Computed values

DFT (r2SCAN) predicts that Al1 Hf1 Mo1 (space group Amm2) has a magnetic moment of 0.00 μB/formula unit. r²SCANh gives K2 Se3 Ti1 (space group Cmc21) a magnetic moment of 0.00 μB/formula unit. r²SCAN+rVV10 gives C5H10CuO6 (space group P21) a magnetic moment of 1.00 μB/formula unit. PBE+U predicts that Cl4 Hg1 V1 (space group Imma) has a magnetic moment of 0.00 μB/formula unit. r²SCAN0 predicts that B2 Co3 Y1 (space group P6/mmm) (remark: in its own antiferromagnetic order) has a magnetic moment of 0.00 μB/formula unit. r²SCAN+rVV10 gives TlScTiO4 (space group P4/nmm) a magnetic moment of 0.00 μB/formula unit. MN15-L predicts that Mn1 Ru1 Zn4 (space group P4/mmm) (remark: doubtful; another spin order may be lower) has a magnetic moment of 2.98 μB/formula unit. hybrid DFT (HSE06) predicts that AmCl3 (americium trichloride) (space group P63/m) has a magnetic moment of 6.0 μB/formula unit. LDA (VWN) predicts that Ni1 Pt2 (space group Cmmm) (remark: another spin order may be lower) has a magnetic moment of 0.90 μB/formula unit. DFT (r2SCAN) gives K4MnN3 (space group C2/m) a magnetic moment of 0.00 μB/formula unit. DFT-PBEsol gives Fe1 O6 Pb1 Sr2 (space group I4/m) (remark: not the ground state) a magnetic moment of 3.28 μB/formula unit. DFT (r2SCAN) predicts that Ca1 Mo1 O6 Sr1 V1 (space group P21) has a magnetic moment of 0.27 μB/formula unit. r²SCAN+rVV10 predicts that Cd3(OH)6·2H2O (space group C2/m) has a magnetic moment of 0.00 μB/formula unit. DFT-PBEsol gives CaCoOS (space group Cmc21) a magnetic moment of 0.00 μB/formula unit. r²SCAN+rVV10 gives Dy1 Sn1 Zn1 (space group P63/mmc) (remark: 4f moments left out) a magnetic moment of 0.00 μB/formula unit. DFT (r2SCAN) gives Cu4 Ti3 (space group I4/mmm) a magnetic moment of 0.46 μB/formula unit.